- AuN2Te in P-1, no. 2: r2SCAN+rVV10 ΔE_hull 64 meV/atom, cohesive energy 3.98 eV/atom, mass per unit volume 5.67 g/cm3, formation energy with SOC 0.008 eV/atom
- rubidium chromium fluoride (RbCr2F7) in P2/m, no. 10: r2SCAN+U ΔE_hull 46 meV/atom, mass per unit volume 3.47 g/cm3
- ordered In0.5Ga0.5Sb in I-42d, no. 122: r2SCAN+rVV10 ΔE_hull 5 meV/atom, cohesive energy 3.02 eV/atom, mass per unit volume 5.66 g/cm3, formation energy with SOC -0.199 eV/atom
- CaBiF5 in P21/c: DFT-r2SCAN ΔE_hull 39 meV/atom, cohesive energy 4.52 eV/atom, mass per unit volume 5.69 g/cm3, formation energy with SOC -3.190 eV/atom